compound	symmetry	theory	position of the reflectivity dip [nm]	minimum reflectance of the dip [%]
CrMnAl2	P4mm	r2SCAN	440	49
Rh₄ScSr₂As₃	P4̄m2	r2SCAN	560	41
ScPtSi2	Cmcm	r2SCAN	480	44
Ga₂Cu₄Ba₃	C2/m	r2SCAN	390	34
Ga₃PtSc₂	Pmm2	r2SCAN	390	44
PtTi₁₀Sb₅	I422	r2SCAN	530	40
PtY₅S₄	I4/mmm	r2SCAN	440	18
Zn₆CuPt	R3̄m	r2SCAN	420	57
Rh₂Y₂Sb	Immm	r2SCAN	660	42
Al₃RhY	Pnma	r2SCAN	500	40
CoAuTe2	R-3m	r2SCAN	480	37
AlRu₄Zr₅	P4/mmm	r2SCAN	460	50
SrAuGa6	P4/mmm	r2SCAN	620	54
Bi₂GaLa₇N₂	I4/mmm	r2SCAN+rVV10	570	33
Cu₂RhBa₂	R3̄m	r2SCAN+rVV10	560	41
ZnPd₂Mg₇	P3m1	r2SCAN	690	68
MnH2Te2	C2/m	r2SCAN+rVV10	450	26
Sn₆Fe₆Sc	P6/mmm	r2SCAN	500	47
Ba2CuPtO6	P-3m1	r2SCAN+U	390	12
Al₂Pd₉Ti	P4/mmm	r2SCAN	420	58
Nb₄Ta₅Hf	P4/mmm	r2SCAN	540	43
PdHfGe	P6̄2m	r2SCAN	650	45
Cu₄LaCa	Immm	r2SCAN	530	47
PbGa₅Ba₅	P6̄m2	r2SCAN	520	48